Simulation summary

PBEsol run on antifluorite dipotassium monosulfide, uniaxial [111] strain of +3% finished: lowest optical phonon at the zone centre (negative if imaginary) = 123.7 cm⁻¹, mean lattice thermal conductivity at 300 K = 3.066 W/(m K), lattice thermal conductivity across the c axis at 300 K = 3.163 W/(m K), lattice thermal conductivity along the c axis at 300 K = 2.871 W/(m K), mean lattice thermal conductivity at 300 K with a single isotope of each element = 3.085 W/(m K)
PBEsol run on GaBP2 (No. 115) finished: lowest optical phonon at the zone centre (negative if imaginary) = 82.54 cm⁻¹, mean lattice thermal conductivity at 300 K = 48.75 W/(m K), lattice thermal conductivity across the c axis at 300 K = 56.95 W/(m K), lattice thermal conductivity along the c axis at 300 K = 32.35 W/(m K), mean lattice thermal conductivity at 300 K with a single isotope of each element = 51.58 W/(m K)